Computed values

orthorhombic VMg₂N₃ in Cmc2₁; DFT (r2SCAN); splitting between the lowest and next conduction bands at the conduction band minimum 0.19 eV; minimum VB1–VB2 splitting over states near the VBM 0.00 eV; lowest hole effective mass in any crystal direction 0.79 m0; largest principal effective mass of holes 4.14 m0; energy separation between the VBM and the opposite-spin valence band edge 0.00 eV; separation ΔE between the top valence band and the next lower band at the hole band edge 0.03 eV
Mg5CdO6 in C2/m; r²SCAN+rVV10; splitting between the lowest and next conduction bands at the conduction band minimum 3.63 eV; minimum VB1–VB2 splitting over states near the VBM 0.41 eV; lowest hole effective mass in any crystal direction 0.68 m0; largest principal effective mass of holes 6.18 m0; energy separation between the VBM and the opposite-spin valence band edge 0.00 eV; separation ΔE between the top valence band and the next lower band at the hole band edge 0.64 eV